DFT results

1. In3SbSe6 [P21/m]: r2SCAN+rVV10 theoretical minimum vertical band gap in the presence of SOC 0.99 eV
2. MgZnTe2 [P-4m2]: r2SCAN+rVV10 theoretical minimum vertical band gap in the presence of SOC 1.85 eV
3. YBiS3 [P21/m]: r2SCAN+rVV10 theoretical minimum vertical band gap in the presence of SOC 1.79 eV
4. TlAuPSe2S [No. 12]: r2SCAN+rVV10 theoretical minimum vertical band gap in the presence of SOC 1.42 eV
5. Au3VTe4 [No. 215]: r2SCAN+rVV10 theoretical minimum vertical band gap in the presence of SOC 0.87 eV
6. PbSc2Se4 [No. 62]: r2SCAN+rVV10 theoretical minimum vertical band gap in the presence of SOC 1.59 eV
7. Pb(OH)Cl [No. 12]: r2SCAN+rVV10 theoretical minimum vertical band gap in the presence of SOC 2.96 eV
8. Ra(H2PO2)2 [No. 68]: r2SCAN+rVV10 theoretical minimum vertical band gap in the presence of SOC 5.35 eV